First-principles data

r2SCAN+U gives CoMgO2 (P2_1/m, no. 11) (300 K) a frequency below which phonons contribute 50% of κL of 92 cm^-1 and a frequency below which phonons contribute 90% of κL of 299 cm^-1.